With HSE06, we obtain for LuSbS (I4/mmm) a frequency of the lowest Γ-point optical mode (negative values denote imaginary frequencies) of -146.9 cm-1.
Calculations on CsLaTe2O8 (P-3m1) with MACE-MPA-0 (machine-learned potential) yield a frequency of the lowest Γ-point optical mode (negative values denote imaginary frequencies) of 10.68 cm-1.
Calculations on SrMn2F6 (P-31m) with PBEsol yield a frequency of the lowest Γ-point optical mode (negative values denote imaginary frequencies) of 83.61 cm-1.
Calculations on LuZnPO (R-3m) (-0.8% uniaxial strain along [1-100]) with PBEsol yield a frequency of the lowest Γ-point optical mode (negative values denote imaginary frequencies) of 80.15 cm-1.
With PET-MAD-S 1.6+D3(BJ) (machine-learned potential), we obtain for MoBr$_6$ (P-31m) (at a pressure of 3 GPa) a frequency of the lowest Γ-point optical mode (negative values denote imaginary frequencies) of 62.84 cm-1.
With HSE06, we obtain for LaMnCo2 (R-3m) (remark: doubtful: it relaxed to a cell whose proportions differ from the given one's by over 8%) a frequency of the lowest Γ-point optical mode (negative values denote imaginary frequencies) of 95.55 cm-1.
With HSE06, we obtain for SrCaO2 (P4/mmm) (on the lattice of CaCdO2) a frequency of the lowest Γ-point optical mode (negative values denote imaginary frequencies) of 146.1 cm-1.
Calculations on VPd$_7$ (I4/mmm) with HISS yield a frequency of the lowest Γ-point optical mode (negative values denote imaginary frequencies) of 88.75 cm-1.
With PBEsol, we obtain for ordered Ga$_{0.4}$Al$_{0.6}$P$_{0.8}$As$_{0.2}$ (Imm2) (biaxially strained by +2.4% in the (010) plane, cell otherwise fixed) a frequency of the lowest Γ-point optical mode (negative values denote imaginary frequencies) of 75.16 cm-1, a mean electronic dielectric constant ε$_∞$ of 9.717 and a directionally averaged long-wavelength refractive index of 3.117.
Calculations on ordered Mg$_{0.2}$Cd$_{0.6}$Zn$_{0.2}$Te (R3m) with r2SCAN yield a frequency of the lowest Γ-point optical mode (negative values denote imaginary frequencies) of 22.37 cm-1, a lattice thermal conductivity at 300 K, averaged over x, y and z of 4.237 W/mK, a κ$_L$ perpendicular to c at 300 K of 4.628 W/mK and an orientation-averaged phonon thermal conductivity at 300 K for isotopically pure material of 4.323 W/mK.
Calculations on RhPt5 (Cmmm) (+3% biaxial strain in the (010) plane, other dimensions held) with HSE06 yield a frequency of the lowest Γ-point optical mode (negative values denote imaginary frequencies) of 85.15 cm-1.
Calculations on Ba$_2$SrO$_3$ (P-3m1) with PBEsol yield a frequency of the lowest Γ-point optical mode (negative values denote imaginary frequencies) of 56.87 cm-1, a mean electronic dielectric constant ε$_∞$ of 4.186, a mean coefficient of linear thermal expansion at T = 300 K of 14.11 ppm/K, a basal-plane linear expansion coefficient α$_⊥$ at 300 K of 14.01 ppm/K, a c-axis coefficient of thermal expansion (CTE) at 300 K of 14.30 ppm/K and a Grüneisen constant γ at 300 K of 1.743.
With PET-OMat-S (machine-learned potential), we obtain for Ga$_4$NAs$_2$Bi (I-42m) a frequency of the lowest Γ-point optical mode (negative values denote imaginary frequencies) of 69.02 cm-1.
With PBEsol, we obtain for AlB$_3$As$_4$ (R3m) (at a pressure of 16 GPa) a frequency of the lowest Γ-point optical mode (negative values denote imaginary frequencies) of 46.21 cm-1.
Calculations on TiCr$_2$Mn (F-43m) with PBEsol yield a frequency of the lowest Γ-point optical mode (negative values denote imaginary frequencies) of 267.7 cm-1.
With LDA, we obtain for wurtzite CdSe (P6$_3$mc) ((10-10) in-plane biaxial strain of +2%) a frequency of the lowest Γ-point optical mode (negative values denote imaginary frequencies) of 34.91 cm-1.
Calculations on Ga3NAs2 (P3m1) (+2.4% biaxial strain in the (10-10) plane) with MACE-MPA-0 (machine-learned potential) yield a frequency of the lowest Γ-point optical mode (negative values denote imaginary frequencies) of 55.55 cm-1.
With r2SCAN, we obtain for Y2Se3 (C2/c) a frequency of the lowest Γ-point optical mode (negative values denote imaginary frequencies) of 60.35 cm-1, a lattice thermal conductivity at 300 K, averaged over x, y and z of 3.373 W/mK and an orientation-averaged phonon thermal conductivity at 300 K for isotopically pure material of 3.422 W/mK.
With r2SCAN, we obtain for Sr$_4$HfGe$_3$O$_{12}$ (P-1) (constrained to the Ca$_4$HfGe$_3$O$_{12}$ lattice) a frequency of the lowest Γ-point optical mode (negative values denote imaginary frequencies) of 56.75 cm-1, a mean electronic dielectric constant ε$_∞$ of 4.008 and a directionally averaged long-wavelength refractive index of 2.002.
With rVV10, we obtain for rock-salt PbS ([110] axis strained uniaxially by -1.5%) a frequency of the lowest Γ-point optical mode (negative values denote imaginary frequencies) of 59.60 cm-1.
Calculations on In$_4$Al$_3$As$_2$Sb$_5$ (R3m) ([0001] axis strained uniaxially by +1%) with r2SCAN yield a frequency of the lowest Γ-point optical mode (negative values denote imaginary frequencies) of 24.22 cm-1.
Calculations on Zn3Hg5Se4Te4 (P3m1) (Cm order with 50% unlike pairs) with PBEsol yield a frequency of the lowest Γ-point optical mode (negative values denote imaginary frequencies) of 20.26 cm-1.
Calculations on SnCd$_5$Se$_5$Te (P3m1) with PET-OMat-S (machine-learned potential) yield a frequency of the lowest Γ-point optical mode (negative values denote imaginary frequencies) of -31.30 cm-1.
Calculations on LuSeCl (F-43m) with vdW-DF-C09 yield a frequency of the lowest Γ-point optical mode (negative values denote imaginary frequencies) of 123.9 cm-1.
With PET-OMat-S (machine-learned potential), we obtain for K$_2$CdGeCl$_6$ (R3) a frequency of the lowest Γ-point optical mode (negative values denote imaginary frequencies) of 28.63 cm-1.
With PBEsol, we obtain for LaRhAs (P6$_3$/mmc) a frequency of the lowest Γ-point optical mode (negative values denote imaginary frequencies) of 57.26 cm-1.
With PET-OMat-S (machine-learned potential), we obtain for GeS2 (I-42d) (-1.5% biaxial strain in the (001) plane) a frequency of the lowest Γ-point optical mode (negative values denote imaginary frequencies) of 87.44 cm-1.
With PBEsol, we obtain for MgScNO (P4/mmm) (at a pressure of 7.5 GPa) a frequency of the lowest Γ-point optical mode (negative values denote imaginary frequencies) of 259.2 cm-1, a lattice thermal conductivity at 300 K, averaged over x, y and z of 35.91 W/mK, a κ$_L$ perpendicular to c at 300 K of 36.74 W/mK, a κ$_{ph}$ ∥ c at 300 K of 34.23 W/mK and an orientation-averaged phonon thermal conductivity at 300 K for isotopically pure material of 37.51 W/mK.
Calculations on PtCu$_2$Al (P2/m) with PET-OMAD-S (machine-learned potential) yield a frequency of the lowest Γ-point optical mode (negative values denote imaginary frequencies) of 69.57 cm-1.
Calculations on C18H4I4N4S4 (P-1) with PET-OMat-S+D3(BJ) (machine-learned potential) yield a frequency of the lowest Γ-point optical mode (negative values denote imaginary frequencies) of 37.57 cm-1.
Calculations on La2AuAg3 (Pmm2) (at 3 GPa) with r2SCAN yield a frequency of the lowest Γ-point optical mode (negative values denote imaginary frequencies) of 54.58 cm-1.
Calculations on ZnCdSn3O8 (Cm) with r2SCAN yield a frequency of the lowest Γ-point optical mode (negative values denote imaginary frequencies) of 101.2 cm-1, a mean electronic dielectric constant ε$_∞$ of 3.950 and a directionally averaged long-wavelength refractive index of 1.987.